First-principles data

According to r2SCAN, Al₂CuSe₄ [I4̄2m, no. 121] has an energy of formation of -0.75 eV/atom.
At the PET-OMat-S (machine-learned potential) level, Ga₂LiGe [P4/mmm, no. 123] shows an energy of formation of -0.13 eV/atom.
At the LDA level, C₇H₇BrN₂O [P1̄, no. 2] (remark: doubtful: it includes the strain energy of another functional's geometry) shows an energy of formation of -0.31 eV/atom.
According to r2SCAN, VNb₃TiTe₄ [Cm, no. 8] has an energy of formation of -0.53 eV/atom.
At the r²SCAN+rVV10 level, AlAuBr₅ [C2/c, no. 15] shows an energy of formation of -0.72 eV/atom.
At the r²SCAN+rVV10 level, TiW2 [P-3m1] shows an energy of formation of -0.06 eV/atom.
According to r2SCAN, InPd₂Sr₂ [C2/c, no. 15] has an energy of formation of -0.71 eV/atom.
According to HSE06, CsBC [P-6m2] has an energy of formation of 0.85 eV/atom.